Simulation summary

Ta2Mn3Si in #194, (10-10) face, 8.3 Å thin film by DFT-PBEsol -> density of states within about 0.2 eV of the Fermi energy 1.049 states/eV per atom, spin polarisation near the Fermi level 22.25 %, largest atomic spin magnetic moment 3.009 μ_B
a-Si0.92Ca0.08O1.92 by r2SCAN+rVV10 (remark: a learned potential made the glass) -> cv (harmonic, 100 K) 0.266 J/(g K), cv (harmonic, 150 K) 0.415 J/(g K), cv (harmonic, 200 K) 0.541 J/(g K), cv (harmonic, 250 K) 0.645 J/(g K), cv (harmonic, 300 K) 0.733 J/(g K), cv (harmonic, 400 K) 0.867 J/(g K)
Sc6GeTe2 in Pnma by DFT-r2SCAN -> Bader volume averaged over Sc sites 16.6 Å3, Bader volume averaged over Ge sites 33.4 Å3, Bader volume averaged over Te sites 36.8 Å3
Sc11Cu4Al9 in Cmmm by DFT-r2SCAN -> plasma energy 2.73 eV, Fermi velocity vF (rms) 3.00 ×10⁵ m/s, electrical resistivity times electron MFP 22.0 ×10⁻¹⁶ Ω m², minimum plasma frequency 1.76 eV, plasma frequency along the direction where it is highest 3.88 eV, ρ × λ (best axis) 12.1 ×10⁻¹⁶ Ω m²
Ba2FeScAsO3 in #129 by DFT-r2SCAN -> Ba 5p orbital occupancy per atom 5.9, occupied Ba 5p band center relative to the valence band maximum -12.99 eV, Fe 3d orbital occupancy per atom 6.6, occupied Fe 3d band center relative to the valence band maximum -2.77 eV, Sc 3d orbital occupancy per atom 1.3, occupied Sc 3d band center relative to the valence band maximum -4.03 eV
Cu2HgSnTeS3 in #8 by DFT-r2SCAN -> Bader volume averaged over Cu sites 14.9 Å3, Bader volume averaged over Hg sites 25.5 Å3, Bader volume averaged over Sn sites 21.0 Å3, Bader volume averaged over Te sites 34.6 Å3, Bader volume averaged over S sites 25.4 Å3
AgGaSiSe4 in #82 by r2SCAN+rVV10 -> average phonon frequency of the Ag atoms 79 cm^-1, average phonon frequency of the Ga atoms 176 cm^-1, average phonon frequency of the Si atoms 360 cm^-1, average phonon frequency of the Se atoms 152 cm^-1
SrHg3 in #194, (0001) face, outermost layer SrHg3, subsurface SrHg3 by DFT-r2SCAN -> surface energy per unit area 0.50 J m-2
Bi24V2O41 in #16 by r2SCAN, of the electrons alone, at long wavelengths -> birefringence 0.050, refractive index (RI) 2.367
Hf2HgN in P63/mmc by PET-OMAD-S (machine-learned potential) -> formation energy from the elements -1.13 eV/atom
BaThBr6 in Pmma, at 300 K by r2SCAN+rVV10 -> lattice component of thermal conductivity (κl) 0.94 W m-1 K-1, monoisotopic lattice thermal conductivity 0.94 W m-1 K-1, lattice thermal conductivity at a crystallite size of 100 nm 0.75 W m-1 K-1, lattice thermal diffusivity αL 0.73 mm²/s, CV per unit volume 1.30 MJ/(m³ K), specific-heat-weighted anharmonic phonon linewidth in percent of frequency 4.2
TiTaN2 in #123 by DFT-r2SCAN -> L* (CIELAB colour) 95, color coordinate a* 0.00, b* 8, chroma C* 8
AgBiPtS3 in #19 by DFT-r2SCAN -> formation energy from the elements -0.38 eV/atom
SrInAsO in P63mc, holes by r2SCAN + SOC -> peak relaxation-time-normalized power factor at 300 K with S at least 100 μV K⁻¹ in absolute value 4.2 ×10¹⁰ W/(m K² s), peak relaxation-time-normalized power factor at 600 K with S at least 100 μV K⁻¹ in absolute value 19 ×10¹⁰ W/(m K² s)
Ta4Mn3Fe in #47 by DFT-r2SCAN -> EFG Vzz (Fe) 1.11 ×10²¹ V/m², iron electric field gradient (EFG) asymmetry parameter 0.27
double perovskite NaPr2IrO6 by DFT-r2SCAN -> maximum sphere-projected spin moment ms without 4f moments 0.83 μ_B, total energy of the lowest non-AM ordering minus that of the lowest AM ordering -12 meV per magnetic atom